NaTiCl4 (P21/c) | r²SCAN+rVV10 | unit cell volume: 276.7 Å³ | number of formula units Z: 2 | volume per atom: 23.06 Å³
Na-Mg-Bi compound NaMgBi (P4/nmm) | DFT-PBEsol | unit cell volume: 170.9 Å³ | number of formula units Z: 2
Pd-Cu-Au compound PdCuAu2 (P4/nmm) | DFT (r2SCAN) | cell volume (Z = 2): 124.9 Å³
lithium magnesium palladium silicide (Li2MgPd4Si) (R-3m) | DFT (r2SCAN) | unit-cell volume (hexagonal axes, Z = 3): 326.2 Å³
strontium zirconium titanium oxide (Sr3ZrTi2O9) (P4/mmm) | DFT-PBEsol | unit cell volume: 189.3 Å³ | number of formula units Z: 1
Ra2NaO6Br (Fm-3m) | PET-MAD-S 1.6 (machine-learned potential) | volume of the conventional unit cell (Z = 4): 567.5 Å³ | volume per atom: 14.19 Å³
TiBeC (P63/mmc) | DFT (r2SCAN) | unit cell volume: 51.78 Å³ | number of formula units Z: 2 | volume per atom: 8.630 Å³
scandium tungsten oxide (Sc2WO6) (Pbcn) | DFT (r2SCAN) | unit-cell volume (Z = 4): 415.1 Å³
Ti-Co-Ni-Al compound Ti2Co5NiAl4 (I4/mmm) | HSE12s | unit-cell volume: 282.2 Å³ | number of atoms in the cell: 24
HgZnTi2O6 (R3) | DFT (r2SCAN) | volume of the unit cell (hexagonal axes): 329.7 Å³ | number of formula units Z: 3
La2C2Cl (C2/c) | DFT (r2SCAN) | unit cell volume (Z = 4): 421.6 Å³
Ni4SiGe3 (P2_1/m) | PET-OMat-S (machine-learned potential) | conventional cell volume: 212.2 Å³ | number of formula units Z: 2
W2FeNiSi2 (Cmcm) | DFT (r2SCAN) | unit-cell volume (24 atoms): 292.1 Å³
gallium aluminum antimonide (Ga3AlSb4) (Cm) | DFT-PBEsol | cell volume: 459.9 Å³ | number of formula units Z: 2 | volume per atom: 28.74 Å³
rhombohedral NbKO3 | MACE-MPA-0+D3(BJ) (machine-learned potential) | unit cell volume (hexagonal axes, Z = 3): 200.4 Å³
MoHgInF6 (P312) | HISS | unit cell volume: 210.3 Å³ | number of formula units Z: 1